Calculated properties

Crystal; Symmetry; Case; expt.; Functional; Remark; Calculated VBM–CBM gap [eV]
HfTeSe; P63mc; -; -; HSE06 hybrid DFT; without spin-orbit coupling; 0.3
FePt5Ag2; I4/mmm; -; -; HSE06 hybrid DFT; -; 0.0
Sr2MgZrS5; Cmc21; -; -; HSE06 hybrid DFT; -; 2.1
Y5Ni2Au; I4/mcm; -; -; r2SCAN meta-GGA; -; 0.0
LaZnSn2Si; I4mm; in the LaZnAl2Si lattice; -; DFT-LDA; -; 0.0
Na2VCl5; C2/m; -; -; HSE06 hybrid DFT; -; 3.0
BiVO3; P21/c; -; -; HSE06 hybrid DFT; -; 2.5
AcAg2; P6/mmm; -; -; r2SCAN meta-GGA; -; 0.0
Sc4SnGeC; Cmcm; -; -; HSE06 hybrid DFT; -; 0.0
PdSe2 (palladium diselenide); Pa-3; at 10 GPa; PdSe2 (Pbca) at ambient pressure: band gap = 0.4 eV (thermal gap); r2SCAN meta-GGA; -; 0.0
Hf4AsN2S; P-6m2; in the Hf4AuN2S lattice; -; HISS; -; 0.0
CuBC4N4; P-43m; -1.6% biaxial strain in the (001) plane; -; GW (G0W0@r2SCAN); -; 5.1